1. Ca2AuIn7 (P-4m2): r2SCAN meta-GGA optical absorption per unit volume of a small spherical particle in water between 400 and 700 nm 11 μm²/μm³, optical absorption per unit volume of a small spherical particle in water between 700 and 1350 nm 4.4 μm²/μm³
2. BaYSe2 (R3m, No. 160): r²SCAN+rVV10 optical absorption per unit volume of a small spherical particle in water between 400 and 700 nm 9.3 μm²/μm³, optical absorption per unit volume of a small spherical particle in water between 700 and 1350 nm 25 μm²/μm³
3. MnCrS4 (C2/m, No. 12): r²SCAN+rVV10 optical absorption per unit volume of a small spherical particle in water between 400 and 700 nm 13 μm²/μm³, optical absorption per unit volume of a small spherical particle in water between 700 and 1350 nm 8.4 μm²/μm³
4. Cu3Au3Zn2 (Immm, No. 71): r2SCAN meta-GGA optical absorption per unit volume of a small spherical particle in water between 400 and 700 nm 26 μm²/μm³, optical absorption per unit volume of a small spherical particle in water between 700 and 1350 nm 1.2 μm²/μm³
5. In8Ga (I4/mmm, No. 139): r2SCAN meta-GGA optical absorption per unit volume of a small spherical particle in water between 400 and 700 nm 3.4 μm²/μm³, optical absorption per unit volume of a small spherical particle in water between 700 and 1350 nm 1.1 μm²/μm³
6. AuSbS (P2_13, No. 198): r2SCAN meta-GGA optical absorption per unit volume of a small spherical particle in water between 400 and 700 nm 18 μm²/μm³, optical absorption per unit volume of a small spherical particle in water between 700 and 1350 nm 5.9 μm²/μm³
7. Ca3Ga4Si2 (C2/m, No. 12): r2SCAN meta-GGA optical absorption per unit volume of a small spherical particle in water between 400 and 700 nm 12 μm²/μm³, optical absorption per unit volume of a small spherical particle in water between 700 and 1350 nm 6.6 μm²/μm³
8. Ti2Fe2Zn (Immm, No. 71): r2SCAN meta-GGA optical absorption per unit volume of a small spherical particle in water between 400 and 700 nm 12 μm²/μm³, optical absorption per unit volume of a small spherical particle in water between 700 and 1350 nm 5.2 μm²/μm³
9. CaAu4Ge (Pmma, No. 51): r2SCAN meta-GGA optical absorption per unit volume of a small spherical particle in water between 400 and 700 nm 19 μm²/μm³, optical absorption per unit volume of a small spherical particle in water between 700 and 1350 nm 5.1 μm²/μm³
10. Sc3Pd2Zn7 (R-3m): r2SCAN meta-GGA optical absorption per unit volume of a small spherical particle in water between 400 and 700 nm 24 μm²/μm³, optical absorption per unit volume of a small spherical particle in water between 700 and 1350 nm 4.4 μm²/μm³
11. Y4GePTe2 (P2/m, No. 10): r²SCAN+rVV10 optical absorption per unit volume of a small spherical particle in water between 400 and 700 nm 12 μm²/μm³, optical absorption per unit volume of a small spherical particle in water between 700 and 1350 nm 6.3 μm²/μm³
12. BaCuBi (P63/mmc): r²SCAN+rVV10 optical absorption per unit volume of a small spherical particle in water between 400 and 700 nm 15 μm²/μm³, optical absorption per unit volume of a small spherical particle in water between 700 and 1350 nm 1.7 μm²/μm³
13. Pd15GaBi4 (P4/mmm): r2SCAN meta-GGA optical absorption per unit volume of a small spherical particle in water between 400 and 700 nm 12 μm²/μm³, optical absorption per unit volume of a small spherical particle in water between 700 and 1350 nm 3.2 μm²/μm³
14. SrYTe2 (R-3m, No. 166): r²SCAN+rVV10 optical absorption per unit volume of a small spherical particle in water between 400 and 700 nm 7.3 μm²/μm³, optical absorption per unit volume of a small spherical particle in water between 700 and 1350 nm 25 μm²/μm³
15. TaNb2Ge (I-4): r2SCAN meta-GGA optical absorption per unit volume of a small spherical particle in water between 400 and 700 nm 12 μm²/μm³, optical absorption per unit volume of a small spherical particle in water between 700 and 1350 nm 4.1 μm²/μm³
16. Ca3Ni7Ga2 (R-3m, No. 166): r2SCAN meta-GGA optical absorption per unit volume of a small spherical particle in water between 400 and 700 nm 24 μm²/μm³, optical absorption per unit volume of a small spherical particle in water between 700 and 1350 nm 4.6 μm²/μm³
17. Sc6GeAs2S3 (C2/m, No. 12): r2SCAN meta-GGA optical absorption per unit volume of a small spherical particle in water between 400 and 700 nm 16 μm²/μm³, optical absorption per unit volume of a small spherical particle in water between 700 and 1350 nm 12 μm²/μm³
18. ScAuAs2 (P4/nmm, No. 129): r2SCAN meta-GGA optical absorption per unit volume of a small spherical particle in water between 400 and 700 nm 14 μm²/μm³, optical absorption per unit volume of a small spherical particle in water between 700 and 1350 nm 4.7 μm²/μm³
19. NdNi2Sb2 (P4/nmm, No. 129): r2SCAN meta-GGA optical absorption per unit volume of a small spherical particle in water between 400 and 700 nm 17 μm²/μm³, optical absorption per unit volume of a small spherical particle in water between 700 and 1350 nm 6.5 μm²/μm³
20. Pd7Ga (Fm-3m, No. 225): r2SCAN meta-GGA optical absorption per unit volume of a small spherical particle in water between 400 and 700 nm 18 μm²/μm³, optical absorption per unit volume of a small spherical particle in water between 700 and 1350 nm 3.1 μm²/μm³
21. Ho5In3 (P6_3/mcm, No. 193): r2SCAN meta-GGA optical absorption per unit volume of a small spherical particle in water between 400 and 700 nm 24 μm²/μm³, optical absorption per unit volume of a small spherical particle in water between 700 and 1350 nm 6.1 μm²/μm³
22. Dy3Se4 (I-43d): r2SCAN meta-GGA optical absorption per unit volume of a small spherical particle in water between 400 and 700 nm 4.8 μm²/μm³, optical absorption per unit volume of a small spherical particle in water between 700 and 1350 nm 11 μm²/μm³
23. Mn3Fe5 (Cmmm, No. 65): r2SCAN meta-GGA optical absorption per unit volume of a small spherical particle in water between 400 and 700 nm 14 μm²/μm³, optical absorption per unit volume of a small spherical particle in water between 700 and 1350 nm 4.3 μm²/μm³
24. Zr6Ru5Al7 (P6_3/mcm, No. 193): r2SCAN meta-GGA optical absorption per unit volume of a small spherical particle in water between 400 and 700 nm 14 μm²/μm³, optical absorption per unit volume of a small spherical particle in water between 700 and 1350 nm 4.2 μm²/μm³
25. Rh2NiGa (P4/mmm, No. 123): r2SCAN meta-GGA optical absorption per unit volume of a small spherical particle in water between 400 and 700 nm 13 μm²/μm³, optical absorption per unit volume of a small spherical particle in water between 700 and 1350 nm 4.4 μm²/μm³
26. Sc4RhAu3 (Pmmm): r2SCAN meta-GGA optical absorption per unit volume of a small spherical particle in water between 400 and 700 nm 26 μm²/μm³, optical absorption per unit volume of a small spherical particle in water between 700 and 1350 nm 7.9 μm²/μm³
27. BaMg3Rh2 (Cmcm, No. 63): r2SCAN meta-GGA optical absorption per unit volume of a small spherical particle in water between 400 and 700 nm 26 μm²/μm³, optical absorption per unit volume of a small spherical particle in water between 700 and 1350 nm 6.0 μm²/μm³
28. La5In2Si (Pbam, No. 55): r2SCAN meta-GGA optical absorption per unit volume of a small spherical particle in water between 400 and 700 nm 17 μm²/μm³, optical absorption per unit volume of a small spherical particle in water between 700 and 1350 nm 5.0 μm²/μm³
29. V2Mo6Cr (P-3m1, No. 164): r2SCAN meta-GGA optical absorption per unit volume of a small spherical particle in water between 400 and 700 nm 9.3 μm²/μm³, optical absorption per unit volume of a small spherical particle in water between 700 and 1350 nm 3.4 μm²/μm³
30. ScMgZr2 (Pmm2, No. 25): r2SCAN meta-GGA optical absorption per unit volume of a small spherical particle in water between 400 and 700 nm 16 μm²/μm³, optical absorption per unit volume of a small spherical particle in water between 700 and 1350 nm 4.1 μm²/μm³
31. Sc2WRu3 (Cmmm, No. 65): r2SCAN meta-GGA optical absorption per unit volume of a small spherical particle in water between 400 and 700 nm 9.1 μm²/μm³, optical absorption per unit volume of a small spherical particle in water between 700 and 1350 nm 3.4 μm²/μm³
32. RbZnSbTe3 (Cmcm, No. 63): r²SCAN+rVV10 optical absorption per unit volume of a small spherical particle in water between 400 and 700 nm 11 μm²/μm³, optical absorption per unit volume of a small spherical particle in water between 700 and 1350 nm 2.1 μm²/μm³